First-principles data

1. cubic perovskite BaZrO₃: PET-MAD-S 1.6 (machine-learned potential) conventional cell volume 74.21 Å³, number of formula units Z 1
2. PtAl₇ in P2/m, #10: PBEsol unit-cell volume (Z = 1) 124.1 Å³